First-principles data

Compound & Space group & Case & Theory & Remark & CBM effective mass [m0] \\
\hline
Cs2TiI4F2 & C2/m & - & r2SCAN+rVV10 & - & 3.30 \\
GST427 (Ge$_{4}$Sb$_{2}$Te$_{7}$) & R$\bar{3}$m & - & r2SCAN+rVV10 & - & 0.09 \\
Bi$_{3}$SbIn$_{4}$O$_{12}$ & Pm & - & r2SCAN+D4 & - & 0.66 \\
CdCoF6 & R-3 & - & r2SCAN+U & - & 33.00 \\
Sm$_{3}$NiAlS$_{7}$ & P6$_{3}$ & - & r2SCAN meta-GGA & - & 5.40 \\
CdZnS2 & P3m1 & - & r2SCAN meta-GGA & - & 0.19 \\
CsCaZrF$_{7}$ & Cmcm & - & r2SCAN meta-GGA & - & 8.20 \\
CaMgSbCl & R$\bar{3}$m & - & vdW-DF3-opt1 & - & 0.35 \\
CsNbBr6 & C2/c & - & r2SCAN+rVV10 & - & 3.30 \\
B2PAs & I-42d & +1.6% uniaxial strain along [001], other dimensions held & TASK & - & 0.28 \\
Li$_{2}$Pb$_{2}$Se$_{3}$ & C2/m & - & r2SCAN meta-GGA & - & 0.25 \\
AsN$_{2}$H$_{6}$ & P$\bar{1}$ & - & r2SCAN+rVV10 & - & 0.24 \\
Ge2ZnO2Br2 & P-1 & - & rev-vdW-DF2 & - & 0.44 \\
LaNiO$_{2}$(O$_{2}$) & P$\bar{1}$ & - & r2SCAN+U & - & 4.00 \\
RbNa$_{2}$ReO$_{4}$ & I$\bar{4}$ & - & SCAN+rVV10 & doubtful & 3.40 \\
Zn$_{2}$Sn$_{2}$P$_{3}$As & C2 & - & DFT (PBEsol) & - & 0.05 \\